Task: estimate the TM result for Hf$_{3}$Ta$_{5}$N$_{8}$ in Amm2, orthorhombic.
Answer: volume of the unit cell 348.3 Å³ and number of formula units Z 2

Q: What does HSE06 hybrid DFT give for TaTi$_{3}$C$_{2}$N$_{2}$ in I4/mmm, tetragonal?
A: The volume of the unit cell (Z = 2) is 159.0 Å³.

Q: What does r2SCAN meta-GGA give for ZrTiO$_{4}$ in Pmc2$_{1}$, orthorhombic?
A: The volume of the unit cell is 155.8 Å³ and the number of atoms in the cell is 12.

Q: What does rev-vdW-DF2 give for MoSn$_{2}$S$_{6}$ in R$\bar{3}$, rhombohedral?
A: The volume of the unit cell (hexagonal axes) is 583.6 Å³ and the number of atoms in the cell is 27.

Task: estimate the r2SCAN meta-GGA result for KLi$_{2}$VSe$_{4}$ in I$\bar{4}$2m, tetragonal.
Answer: volume of the unit cell (16 atoms) 413.9 Å³ and volume per atom 25.87 Å³

Task: estimate the HSE06 hybrid DFT result for Pd2Ni2AsP in P4mm.
Answer: volume of the unit cell (6 atoms) 79.58 Å³

Task: estimate the GGA-PBEsol result for Ga$_{2}$PAs in F$\bar{4}$3m, cubic.
Answer: volume of the unit cell 1366 Å³ and number of formula units Z 16

Task: estimate the r2SCAN meta-GGA result for Ti$_{3}$MoGe$_{2}$ in P$\bar{3}$m1, trigonal.
Answer: volume of the unit cell 92.09 Å³ and number of atoms in the cell 6

Q: What does GGA-PBE give for half-Heusler HfNiSi?
A: The volume of the unit cell is 195.5 Å³, the number of atoms in the cell is 12 and the volume per atom is 16.29 Å³.

Task: estimate the PBE0 result for CdMnS$_{2}$ in Pmm2, orthorhombic (remark: not the ground state).
Answer: volume of the unit cell (12 atoms) 288.3 Å³

Q: What does r2SCAN meta-GGA give for RbOH in I4/m, tetragonal?
A: The volume of the unit cell (24 atoms) is 356.4 Å³.

Q: What does PET-OMat-S (machine-learned potential) give for K$_{2}$HfF$_{6}$ in Fm$\bar{3}$m, cubic?
A: The volume of the unit cell is 668.4 Å³ and the number of formula units Z is 4.

Task: estimate the HSE06 hybrid DFT result for Mn$_{2}$AlB$_{2}$ MAB phase (remark: doubtful).
Answer: volume of the unit cell 87.95 Å³ and number of formula units Z 2

Task: estimate the PET-OMat-S (machine-learned potential) result for Os$_{8}$Al in I4/mmm, tetragonal.
Answer: volume of the unit cell 263.9 Å³ and number of formula units Z 2

Task: estimate the GGA-PBEsol result for Rb$_{2}$(N$_{3}$)Br in I4/mmm, tetragonal.
Answer: volume of the unit cell (12 atoms) 288.4 Å³

Task: estimate the r2SCAN meta-GGA result for Bi$_{2}$Ti$_{2}$O$_{7}$ in P4$_{1}$2$_{1}$2, tetragonal.
Answer: volume of the unit cell (Z = 4) 566.3 Å³ and volume per atom 12.87 Å³

Task: estimate the r2SCAN meta-GGA result for Ca$_{3}$In$_{2}$N$_{4}$ in C2/m, monoclinic.
Answer: volume of the unit cell 276.5 Å³ and number of atoms in the cell 18

Task: estimate the PET-OMAD-S (machine-learned potential) result for GeSi$_{4}$C$_{4}$Sn in I$\bar{4}$, tetragonal.
Answer: volume of the unit cell 261.2 Å³ and number of formula units Z 2

Q: What does r2SCAN+rVV10 give for B$_{2}$S$_{2}$O$_{9}$ in C2, monoclinic?
A: The volume of the unit cell is 271.7 Å³, the number of atoms in the cell is 26 and the volume per atom is 10.45 Å³.

Task: estimate the PET-OMat-S (machine-learned potential) result for Pb$_{2}$SnS$_{3}$ in Imm2, orthorhombic.
Answer: volume of the unit cell 318.7 Å³ and number of formula units Z 2

Task: estimate the SevenNet-0 (machine-learned potential) result for MnFe$_{2}$In in Fm$\bar{3}$m, cubic.
Answer: volume of the unit cell (16 atoms) 230.8 Å³ and volume per atom 14.43 Å³

Q: What does r2SCAN+rVV10 give for BaSrNH in P3m1, trigonal?
A: The volume of the unit cell (4 atoms) is 83.68 Å³.

Task: estimate the r2SCAN meta-GGA result for Co$_{5}$Ge in C2/m, monoclinic.
Answer: volume of the unit cell 135.7 Å³ and number of formula units Z 2

Task: estimate the DFT-LDA result for AgAl in P$\bar{3}$m1, trigonal.
Answer: volume of the unit cell (4 atoms) 63.35 Å³ and volume per atom 15.84 Å³

Task: estimate the DFT-LDA result for wurtzite SiGe in P6$_{3}$mc, hexagonal.
Answer: volume of the unit cell (4 atoms) 82.27 Å³

Task: estimate the HSE06 hybrid DFT result for Ti2Cr in Cmcm.
Answer: volume of the unit cell 180.8 Å³, number of formula units Z 4 and volume per atom 15.07 Å³

Task: estimate the rVV10 result for HfNAt in Pmmn, orthorhombic.
Answer: volume of the unit cell 152.4 Å³ and number of atoms in the cell 6

Task: estimate the r2SCAN meta-GGA result for V$_{2}$O$_{5}$ in P4/nmm, tetragonal.
Answer: volume of the unit cell (14 atoms) 181.4 Å³

Q: What does r2SCAN meta-GGA give for Mn$_{3}$SbTe$_{2}$ in Cmcm, orthorhombic?
A: The volume of the unit cell is 564.2 Å³ and the number of atoms in the cell is 24.

Task: estimate the HSE06 hybrid DFT result for Pu in Fddd, orthorhombic.
Answer: volume of the unit cell (8 atoms) 135.5 Å³ and volume per atom 16.93 Å³

Task: estimate the GGA-PBEsol result for InGa$_{2}$Al$_{2}$P$_{5}$ in Imm2, orthorhombic.
Answer: volume of the unit cell 423.8 Å³ and number of atoms in the cell 20

Task: estimate the GGA-PBEsol result for YSc$_{4}$In$_{2}$N$_{7}$ in Cm, monoclinic.
Answer: volume of the unit cell (28 atoms) 337.2 Å³